DFT results

Task: estimate the DFT (r2SCAN) result for Rh2MgGe2 (No. 139).
Answer: mean Bader atomic volume of magnesium 7.0 Å3, mean Bader atomic volume of rhodium 20.4 Å3 and mean Bader atomic volume of germanium 18.3 Å3

Q: What does DFT (r2SCAN) give for UThNa2N4 (No. 10)?
A: The hole effective mass mh* at 15° from [001] is 0.53 m_0, the b-axis hole effective mass is 2.0 m_0 and the hole effective mass at 15° from the normal to the bc plane is 6.4 m_0.

Task: estimate the DFT-PBEsol result for Zr3CuAl3Ge2 (P-62m).
Answer: minimum optical phonon frequency ω_min at the Γ point (imaginary modes negative) 121.3 cm^-1

Task: estimate the rVV10 result for HfZr2S2Se4 (No. 156) (biaxially strained by +1.5% in the (0001) plane, cell otherwise fixed).
Answer: calculated direct band gap 0.954 eV

Task: estimate the DFT (r2SCAN) result for AuAsF7 (No. 74).
Answer: dNN(As–F) 1.72 Å and dNN(Au–F) 2.03 Å

Task: estimate the DFT (r2SCAN) result for Nb3Ta5Na3K5O24 (No. 1).
Answer: formation energy per atom -2.85 eV per atom

Q: What does DFT (r2SCAN) give for PtSc6P2S3 (No. 12)?
A: The Sc 3d projected DOS at the Fermi level (states/eV per Sc atom) is 0.75, the Pt 5d projected DOS at the Fermi level (states/eV per Pt atom) is 0.12, the P 3p projected DOS at the Fermi level (states/eV per P atom) is 0.058 and the S 3p projected DOS at the Fermi level (states/eV per S atom) is 0.058.

Task: estimate the DFT (r2SCAN) result for Al3PtU2 (No. 194).
Answer: number of 3p electrons per aluminum atom in filled states 1.9 and occupied Al 3p band centre relative to EF -3.15 eV

Task: estimate the DFT (r2SCAN) result for SnSc2As (No. 166).
Answer: minimum optical phonon frequency ω_min at the Γ point (imaginary modes negative) 106.9 cm^-1

Task: estimate the DFT (r2SCAN) result for ThMgGe2 (I4/mmm).
Answer: DOS(EF) (with SOC) 0.09 per eV per atom

Q: What does r2SCAN and r2SCAN+rVV10 give for Cs2P2S6 (No. 71)?
A: The highest LO frequency of the IR-active modes is 688 cm^-1.

Q: What does r2SCAN+rVV10 give for Na2Rb3CsI6 (No. 12)?
A: The hull distance is 46 meV/atom, the cohesive energy Ec is 2.79 eV per atom, the calculated density is 3.71 g/cm^3 and the formation energy with SOC is -1.587 eV per atom.

Q: What does r2SCAN+U give for Pu2MgK3O9 (No. 8)?
A: The hull distance is 77 meV/atom and the calculated density is 6.04 g/cm^3.

Q: What does r2SCAN+rVV10 give for RuPdCl6 (No. 12)?
A: The mean combined spin moment of each Ru atom and the polarization it induces is 2 μB.

Task: estimate the r2SCAN+rVV10 with HSE06 band edges result for a Eu_Na center in PbNa2I4 (No. 65).
Answer: zero-phonon energy for hole capture at a centre of charge -1 2.77 eV, relaxation energy for hole capture in charge state -1 0.65 eV, mean phonon energy Eph for capture of a hole by the -1 charge state 9 meV, lower-bound Huang-Rhys factor for capture of a hole by the defect with charge -1 74.7, classical NMP hole-capture barrier (initial charge state -1) 1.75 eV and PL peak position for radiative hole capture by the -1 charge state 2.13 eV

Q: What does DFT (r2SCAN) give for Lu2Mo3O12 (C2/c) (at 600 K)?
A: The cubic-to-harmonic force ratio in percent at classical thermal displacements is 19, the four-phonon share of heat-carrying phonon scattering in per cent is 21 and the percentage contribution of tunneling to thermal conductivity is 58.

Q: What does r2SCAN+D3(BJ) give for N2Te3O (Cc)?
A: The formation energy per atom is 0.38 eV per atom.

Task: estimate the DFT (r2SCAN) result for Ta2NiIr (I4/mmm).
Answer: mean Bader effective charge QB of Ta 1.06 e, mean Bader effective charge QB of Ni -0.51 e and mean Bader effective charge QB of Ir -1.62 e

Q: What does r2SCAN+rVV10 shifted to the HSE06 gap give for HgK2Cs2As2 (No. 166)?
A: The index of refraction at 589 nm for light polarized perpendicular to the c-axis is 2.50 and the real part of the refractive index for E ∥ c at 589 nm is 4.01.

Task: estimate the DFT-PBEsol result for GaRhSr2 (No. 160).
Answer: single-crystal elastic constant C33 28.14 GPa, single-crystal elastic constant C44 4.82 GPa, Poisson's ratio (Voigt–Reuss–Hill average) 0.360, longitudinal sound speed in the polycrystalline material 2.913 km s⁻¹, isotropic aggregate VS 1.363 km s⁻¹ and Debye temperature from elastic constants 144.3 K

Q: What does r2SCAN+rVV10 give for Cd3TeS2 (No. 43) (at T = 300 K)?
A: The frequency at which the normalised accumulated lattice thermal conductivity for 100 nm crystallites reaches 50% is 30 cm^-1 and the frequency at which the normalised accumulated lattice thermal conductivity for 100 nm crystallites reaches 90% is 90 cm^-1.

Q: What does HSE06+D3 give for SnEr2I2 (No. 166)?
A: The cell volume per atom is 32.5 Å3/atom.

Q: What does DFT (r2SCAN) give for Cu4Ca5S7 (No. 164)?
A: The cell volume per atom is 19.5 Å3/atom.

Task: estimate the DFT (r2SCAN) result for CeK3F7 (No. 8).
Answer: hull distance 5 meV/atom, cohesive energy Ec 4.67 eV per atom and calculated density 3.10 g/cm^3